{"formula": "Pb2CdO2F2", "sg": "C2/m", "xc": "HSE06", "theoretical bandgap [eV]": 3.31}
{"formula": "tetragonal Cu4Au5Ga", "sg": "P4/mmm", "xc": "r2SCAN", "EFG Vzz (Ga) [×10²¹ V/m²]": -2.17, "ηQ(Ga)": 0.00, "unsigned quadrupole coupling constant (QCC) of Ga [MHz]": 8.97, "max. NQR freq. (Ga) [MHz]": 4.48}
{"formula": "monoclinic ordered In0.75Ga0.25P", "sg": "Pm", "xc": "SevenNet-0 (machine-learned potential)", "formation energy per atom [eV per atom]": -0.25}
{"formula": "tetragonal HoBi2O4Cl", "sg": "P4/mmm", "xc": "r2SCAN", "298 K rms displacement ⟨u_c²⟩^(1/2) of holmium atoms [Å]": 0.087, "square root of the mean-square displacement (MSD) of Ho along an axis normal to c at 298 K [Å]": 0.069, "298 K rms displacement ⟨u_c²⟩^(1/2) of bismuth atoms [Å]": 0.076, "square root of the mean-square displacement (MSD) of Bi along an axis normal to c at 298 K [Å]": 0.073, "298 K rms displacement ⟨u_c²⟩^(1/2) of oxygen atoms [Å]": 0.094, "square root of the mean-square displacement (MSD) of O along an axis normal to c at 298 K [Å]": 0.078}
{"formula": "monoclinic Cu10Al7", "sg": "C2/m", "xc": "r2SCAN", "plasma frequency ωp [eV]": 5.25, "vF,rms [×10⁵ m/s]": 8.43, "resistivity–mean free path product (ρλ) [×10⁻¹⁶ Ω m²]": 16.2, "ħω_p,min [eV]": 4.26, "ωp,max [eV]": 5.99, "ρλ product along the best axis [×10⁻¹⁶ Ω m²]": 12.6}
{"formula": "rhombohedral La8P3S5", "sg": "R-3m", "xc": "r2SCAN+rVV10", "bulk modulus K [GPa]": 83}
{"formula": "monoclinic KNa2GaI4", "sg": "P2/m", "xc": "r2SCAN+rVV10", "splitting of the top two valence bands [eV]": 0.80}
{"formula": "orthorhombic CaAlB14", "sg": "Imma", "xc": "r2SCAN", "N(EF) [per eV per atom]": 0.073}
{"formula": "hexagonal RaBe3O4", "sg": "P-62c", "xc": "HSE06", "theoretical bandgap [eV]": 5.25}
{"formula": "monoclinic Na2Ag2NpSe4", "sg": "C2/m", "xc": "r2SCAN", "mh* along b [m0]": 0.37, "hole mass 17° off [10−1] [m0]": 2.5, "hole mass 23° off [101] [m0]": 5.0}
{"formula": "tetragonal BaCa2MgCu", "sg": "P4/mmm", "xc": "r2SCAN", "reflectivity at 450 nm [%]": 44, "reflectivity at 550 nm [%]": 59, "reflectivity at 633 nm [%]": 60, "reflectivity at 650 nm [%]": 61}
{"formula": "KHS", "sg": "P21/m", "case": "+2.4% biaxial strain in the (001) plane", "xc": "PBEsol", "E_strain [meV/atom]": 2.867, "direction-averaged in-plane stress σip (positive for tension) [GPa]": 0.800}
{"formula": "rhombohedral AuInS2", "sg": "R-3m", "xc": "r2SCAN shifted to the HSE06 gap", "theoretical energy difference ΔE (absorption onset minus band gap) [eV]": 0.85, "direct-transition absorption onset at α = 10 × 10⁴ cm⁻¹ [eV]": 3.34, "optical absorption coefficient for vertical transitions at a wavelength of 589 nm [per μm]": 0.042, "ideal solar conversion efficiency of a 0.5 micron thick PV cell without phonon-assisted absorption [%]": 8.6}
{"formula": "Cs2Pt", "sg": "P63/mmc", "xc": "r2SCAN", "11 component of the elastic stiffness tensor in Voigt notation [GPa]": 29.4, "12 component of the elastic stiffness tensor in Voigt notation [GPa]": 22.5, "13 component of the elastic stiffness tensor in Voigt notation [GPa]": 9.6, "33 component of the elastic stiffness tensor in Voigt notation [GPa]": 19.5, "44 component of the elastic stiffness tensor in Voigt notation [GPa]": 10.7}
{"formula": "Ni4InSb", "sg": "Cmcm", "xc": "r2SCAN", "avg. Bader vol. (Ni) [Å³]": 12.1, "avg. Bader vol. (In) [Å³]": 18.7, "avg. Bader vol. (Sb) [Å³]": 17.3}
{"formula": "HfxV1−xO2 (x = 0.938)", "sg": "P2_1/c", "case": "statistically disordered mixed crystal", "xc": "r2SCAN", "site-averaged size of the atomic-sphere spin moment on vanadium [μ_B]": 0.81}